Simulation summary

cubic indium oxide, pair made of an O vacancy and substitutional C on the O site / r²SCAN / metastable E(2+/3+) - E_VBM: 1.18 eV / metastable E(1+/2+) - E_VBM: 1.17 eV / metastable E(0/1+) - E_VBM: 1.49 eV